crystal	symmetry	theory	result
lithium chromium hydride (Li3CrH6)	C2/m	r²SCAN	unit-cell volume (Z = 2) 167.3 Å³; volume per atom 8.367 Å³
intermetallic V5Al	Cmmm	HSEsol	unit-cell volume 157.2 Å³; number of atoms in the cell 12
KAgGeCl6	F-43m	HSE	volume of the conventional unit cell (Z = 4) 907.6 Å³
MgSe	P42/mnm	optB88-vdW	cell volume V (8 atoms) 226.0 Å³
Y2Pt2AsSb	R3m	GGA-PBEsol	cell volume V (hexagonal axes) 399.8 Å³; number of atoms in the cell 18; volume per atom 22.21 Å³
intermetallic Ti5In3	Cmmm	r²SCAN	unit cell volume 297.3 Å³; number of atoms in the cell 16
silver uranium oxide (Ag4U3O10)	Cmmm	r2SCAN+U	conventional cell volume 1114 Å³; number of atoms in the cell 68
Ag2HfGeO5	Pnma	r2SCAN+rVV10	unit cell volume (36 atoms) 432.7 Å³; volume per atom 12.02 Å³
RuSiP3O11	R-3c	r²SCAN	unit cell volume (hexagonal axes, 192 atoms) 2337 Å³; volume per atom 12.17 Å³
intermetallic Fe4PdPt3	C222	GGA-PBEsol	cell volume (16 atoms) 214.3 Å³
strontium yttrium tantalum oxide (Sr2YTaO6)	I4/m	HSE	volume of the unit cell (20 atoms) 281.8 Å³
PaUO4Cl2	P21/m	r2SCAN+rVV10	unit cell volume (16 atoms) 309.1 Å³
barium nickel iridium arsenide (BaNiIrAs2)	I-4m2	r²SCAN	unit-cell volume (10 atoms) 208.3 Å³; volume per atom 20.83 Å³
barium bismuth oxide (Ba3Bi2O6)	R-3	GGA-PBE	unit cell volume (hexagonal axes) 713.8 Å³; number of atoms in the cell 33
cobalt silicide (CoSi2)	P6/mmm	GFN1-xTB (tight binding)	volume of the unit cell (Z = 1) 39.97 Å³
Mo3RuCN3	Pm	r²SCAN	unit cell volume 81.72 Å³; number of atoms in the cell 8
BaLaScHfO6	F-43m	r²SCAN	unit cell volume (Z = 4) 560.4 Å³
zinc gallium tin nitride (ZnGa2SnN4)	Pm	GGA-PBEsol	volume of the unit cell 99.03 Å³; number of atoms in the cell 8
CdZn3Se4	P-43m	r2SCAN-L	cell volume 195.0 Å³; number of formula units Z 1; volume per atom 24.37 Å³
sodium lanthanum zinc oxide (Na2La2ZnO5)	P3m1	HSE	cell volume (10 atoms) 154.0 Å³
gold bismuth selenide (AuBiSe2)	R-3m	GGA-PBEsol	volume of the unit cell (hexagonal axes) 280.1 Å³; number of atoms in the cell 12; volume per atom 23.34 Å³
intermetallic Y2Ti2Rh3	R-3m	MACE-MPA-0 (machine-learned potential)	unit cell volume (hexagonal axes) 431.8 Å³; number of atoms in the cell 21
lithium gallium sulfide (LiGaS2)	R3m	MACE-MPA-0 (machine-learned potential)	cell volume V (hexagonal axes) 217.7 Å³; number of atoms in the cell 12
SnSSe	Pmc21	DFT-LDA	unit-cell volume 276.4 Å³; number of atoms in the cell 12